Simulation summary

Compound; Symmetry; Functional; Result
In4GaAs4Sb; I-4m2, No. 119; HSE06; "cell volume V 570.4 Å³; number of atoms in the cell 20"
layered LiTiO2; R-3m; PBEsol; "cell volume V (hexagonal axes) 106.2 Å³; number of formula units Z 3"
CdGaON; Pmn21, No. 31; r2SCAN; "cell volume V 106.9 Å³; number of atoms in the cell 8"
Cd8S6TeSe; Pm; r2SCAN; "cell volume V 430.3 Å³; number of atoms in the cell 16"
Ba2MgO3; C2/c, No. 15; r2SCAN; "cell volume V 848.6 Å³; number of formula units Z 8; volume per atom 17.68 Å³"
SnGe; Fmmm, No. 69; LDA; "cell volume V (16 atoms) 359.6 Å³; volume per atom 22.47 Å³"
LaOH; R-3m, No. 166; MACE-MPA-0 (machine-learned potential); cell volume V (hexagonal axes, 18 atoms) 281.9 Å³
GaAl3P3As; Pm, No. 6; LDA; "cell volume V 164.1 Å³; number of formula units Z 1"
SrMgAgSi2; I-4m2, No. 119; PET-OMat-S (machine-learned potential); "cell volume V 212.8 Å³; number of atoms in the cell 10"
Hf2CSb; R-3m; PBEsol; cell volume V (hexagonal axes, Z = 3) 206.1 Å³
MgH2SO4F2; Pnma; HSE06+D3; cell volume V (40 atoms) 464.0 Å³
Cs2CoO3; Cmce, No. 64; r²SCAN+U; "cell volume V 1040 Å³; number of formula units Z 8"